DFT results

formula	symmetry	case	method	result
zinc-blende BN	-	-	DFT-r2SCAN	CBM effective mass 0.38 mₑ
orthorhombic RuIr2NbO8	Cmm2	+0.8% uniaxial strain along [001]	vdW-DF-cx	net magnetic moment μ 0.00 Bohr magnetons per atom
epsilon-GaTe	P-6m2	sheet, 3 layers	PET-OMat-S+D3(BJ) (machine-learned potential)	cleavage energy Ecl 0.32 J/m2
monoclinic Hg2Zn2(SO4)3	Cc	-	r²SCAN+rVV10	cell volume per atom 13.1 Å^3/atom